Simulation summary

Sc7V9O24 (scandium vanadium oxide) [P1] / r2SCAN+U (remark: the magnetic order is undecided) / magnetic moment: 18.0 μB per formula unit
γ-HMnO2 [P21/c] / r²SCAN / total spin moment per formula unit: 0.00 μB
V3S4 (vanadium sulfide) [C2/m] / MS-PBEl (remark: other calculations of this phase find no net moment) / total magnetic moment: 2.01 μB per formula unit
Mg2SiO4 [R-3] / HSE / magnetic moment per formula unit: 0.00 μB
Al2S3 (aluminum sulfide) [P31c] / vdW-DF3-opt2 / magnetic moment: 0.00 μB/formula unit
intermetallic MnCo2Ga4 [P4/mmm] / r²SCAN (remark: the magnetic order is undecided) / magnetic moment per formula unit: 0.00 μB
SrNa2SbH [Pmma] / r2SCAN+rVV10 / magnetic moment: 0.00 μB per formula unit
CuLiK3SiAs3 [P-6] / r2SCAN+rVV10 / net magnetic moment: 0.00 μB/formula unit
NaNiCrCl6 (sodium nickel chromium chloride) [P-31c] / GGA-PBE / net magnetic moment: 0.00 μB per formula unit
FeRuCTe [Pmn21] / GGA-PBE / total magnetic moment: 0.00 μB/formula unit
Ni2TlSbO6 [R3] / r2SCAN+U / net moment per formula unit: 0.00 μB
AgI2 [P21/c] / r2SCAN+rVV10 / total spin moment per formula unit: 0.00 μB
intermetallic TaPt3 [P21/m] / r²SCAN / magnetic moment per formula unit: 0.00 μB
Mn2Ni3Pt3 [R-3m] / GGA-PBE / total spin moment per formula unit: 9.70 μB
Sr2OsZnO6 [C2/m] / GGA-PBEsol (remark: another spin order may be lower) / net moment per formula unit: 2.00 μB
CuCo2CrO4 (copper cobalt chromium oxide) [C2/m] / GGA-PBEsol (remark: another spin order may be lower) / total spin moment: 4.20 μB per formula unit
Hf2PbBaGe3O12 [P212121] / r²SCAN / net moment m per formula unit: 0.00 μ_B
Al5Sb3Te3 [Pmm2] / r2SCANh / total magnetic moment: 0.00 μB per formula unit
CrSb3C8N8H20F24 [P1] / r2SCAN+rVV10 (remark: the magnetic order is undecided) / total spin moment: 1.00 μB/formula unit
KCoSnO4 (potassium cobalt tin oxide) [P2/m] / r2SCAN+U / total spin moment per formula unit: 0.00 μB
Rb2SiF6 [Fm-3m] / r²SCAN / net moment m per formula unit: 0.00 μ_B
intermetallic Np2Pd2In [P4/mbm] / r2SCAN+SOC (remark: not the ground state) / net moment: 7.42 μB/formula unit
Pr3Si2B15 [Pmma] / GGA-PBEsol (remark: 4f moments left out) / magnetic moment: 0.00 μB per formula unit
SnNb3S6 (tin niobium sulfide) [R-3m] / r²SCAN / magnetic moment per formula unit: 0.2 μB